According to DFT-r2SCAN, RuIr7 (Fm-3m) has a conventional cell volume (Z = 4) of 451.8 Å³.
According to DFT (LDA), Ba₂SrY (#65) has a conventional cell volume of 348.5 Å³ and a number of atoms in the cell of 8.
According to PET-MAD-S 1.6 (machine-learned potential), Pb₂CdSTe₂ (#164) has a conventional cell volume of 179.3 Å³ and a number of formula units Z of 1.
At the DFT-PBEsol level, MgPd₂Cu (#123) shows a conventional cell volume (Z = 1) of 56.40 Å³ and a volume per atom of 14.10 Å³.
At the DFT-r2SCAN level, Ni₂PdBe₂ (#139) shows a conventional cell volume (10 atoms) of 100.2 Å³.
At the DFT-PBEsol level, ZrGe₂O₆ (#162) shows a conventional cell volume (9 atoms) of 94.37 Å³.
According to PET-OMAD-S (machine-learned potential), Ca₃BaS (#221) has a conventional cell volume (Z = 1) of 183.7 Å³.
According to DFT-PBEsol, Li₂ZnSiTe₄ (#121) has a conventional cell volume (Z = 2) of 451.2 Å³.